formula, space group, method, remark, enthalpy of mixing ΔH_mix from the P63/mmc end members RbVBr₃ and RbVCl₃ [meV/atom]
Rb₂V₂Br₃Cl₃, "Pm, No. 6", WC, not the ground state; doubtful: it includes the strain energy of another functional's geometry, 11.32